According to r²SCAN, Ir32In15SiB32 [C2/m] has a volume of the conventional unit cell (Z = 2) of 2006 Å³.

At the r²SCAN level, RbCaRhH6 [R3m] shows a volume of the conventional unit cell (hexagonal axes, Z = 3) of 398.2 Å³.